Calculated properties

compound  space group  case  functional  remark  result
monoclinic KAu3Si2  C2/m, monoclinic  -  DFT (r2SCAN)  -  potassium 3p occupation number per atom 6.0; occupied K 3p band center relative to the Fermi level -14.94 eV; gold 5d occupation number per atom 9.6; occupied Au 5d band center relative to the Fermi level -5.14 eV; silicon 3p occupation number per atom 3.1; occupied Si 3p band center relative to the Fermi level -3.82 eV
La3FeSb  P4mm  -  N12  -  formation energy from the elements -0.52 eV/atom
monoclinic Zr2CoSi2(112) surface  C2/m, monoclinic  -  r2SCAN+rVV10  -  surface energy per unit area 2.43 J/m²
hexagonal CaZrNi2As2  P6_3/mmc, hexagonal  -  DFT (r2SCAN)  -  phonon energy at which the cumulative resistivity at 77 K reaches 50% of its total 11 meV
orthorhombic MgTa2N4  Cmcm, orthorhombic  -  r2SCAN+rVV10  -  degree of elongation of the equilibrium particle shape 1.027; equilibrium morphology flatness 1.05; surface area fraction of the dominant form on the equilibrium crystal shape 30 %; Wulff-averaged surface energy 1.90 J/m²; formation energy at a particle size of 5 nm -1.094 eV/atom; particle sphericity from the Wulff construction 0.92
monoclinic Ge(TeO3)2  P2_1/c, monoclinic  antisite tellurium on the germanium sublattice (TeGe)  r2SCAN with HSE06 band edges  further charges may be stable  (2+/0) thermodynamic transition level above the valence band edge 2.75 eV; (2+/0) thermodynamic transition level below the conduction band edge 2.63 eV
amorphous Fe57Co21Ta12Mo10  -  -  DFT (r2SCAN)  a learned potential made the glass  mass per unit volume 9.76 g/cc
Mg3Ti2Al18  Fd-3m  -  DFT (r2SCAN)  -  square root of the per-axis mean-square displacement (MSD) of Mg at 298 K 0.121 Å; square root of the per-axis mean-square displacement (MSD) of Ti at 298 K 0.059 Å; square root of the per-axis mean-square displacement (MSD) of Al at 298 K 0.090 Å
tetragonal Mn6Zn2CN  P4/mmm, tetragonal  -  DFT (r2SCAN)  -  theoretical density 6.42 g/cc; energy relative to competing phases -7 meV per atom; cohesive energy E_c 3.72 eV/atom; Fermi-level density of states 0.36 per eV per atom
orthorhombic CuAsSe  Pbcn, orthorhombic  -  hybrid DFT (HSE06)  -  theoretical energy gap 0.63 eV
trigonal LiMgAlH6  P321, trigonal  -  an optimally tuned hybrid  -  theoretical energy gap 6.00 eV
trigonal Hg5ZnS6  P3m1, trigonal  neutral native mercury interstitial (Hg_i), 36-atom cell, chemical potentials of the pure elements  DFT (r2SCAN)  -  defect formation energy 1.38 eV
Co2FeNi6  P-1  -  PBEsol+DMFT  -  maximum long-time d-shell magnetic moment in the paramagnetic phase 2.262 μ_B; maximum short-time (τ = 0) d-shell moment 2.600 μ_B
hexagonal Ti2AlC(0001) on top of rhombohedral Ca2Pt3O8(0001)  -  -  r2SCAN+rVV10  this method failed a lab check: work of separation  interfacial work of separation 8.27 J/m²
Pm-3m ScAl3(110) on F-43m CdTe(110)  -  -  r2SCAN+rVV10  -  shortest film–substrate distance 2.62 Å; interface dipole (ID) -0.87 eV
Fm-3m NiSi2(111) on Pbcn AlTaO4(010)  -  -  r2SCAN+rVV10 with HSE06 band edges  this method failed a lab check: a barrier's change between two metals on one substrate  Schottky barrier height for electrons 0.305 eV; Schottky barrier height for holes 4.68 eV
monoclinic NaSr4Sb3O12  P2_1/c, monoclinic  -  DFT (r2SCAN)  -  average electron effective mass 0.50 m₀
Ca3PBr3  I4132  -  r2SCAN+rVV10  -  m*_DOS (electrons) 1.1 m₀; CB effective density of states at 300 K 2.8e+19 per cm³; ΔE to next CB 0.00 eV; effective hole mass 11 m₀; DOS effective mass m*_DOS (holes) 9.0 m₀; N_V (300 K) 6.8e+20 per cm³
rhombohedral Na2AgInF6  R3, rhombohedral  -  DFT (r2SCAN)  -  electron eff. mass (ab plane) 0.55 m₀; effective mass of electrons along the crystallographic c axis 0.54 m₀
Ba2NBr  R-3m  -  diffusion Monte Carlo on cohesion (with LDA's fixed nodes)  -  diffusion Monte Carlo cohesive energy 4.02 eV/atom
Fe2Al3  I4/mmm  (101) surface, ending in half a plane of Al over Fe  DFT (r2SCAN)  -  vacuum work function 4.21 eV
Li2Pt2As  Immm  -  DFT (PBEsol)  -  volume per atom 16.3 A^3/atom
rhombohedral Nb6Al7  R-3m, rhombohedral  -  DFT (r2SCAN)  -  reflectance at a wavelength of 450 nm 52 %; reflectance at a wavelength of 550 nm 55 %; reflectance at a wavelength of 633 nm 56 %; reflectance at a wavelength of 650 nm 57 %
orthorhombic RuGe2  Pnnm, orthorhombic  at the lattice parameters of PtGe2  DFT (r2SCAN)  -  min. optical phonon freq. at Γ (imag. as negative) 53.17 cm⁻¹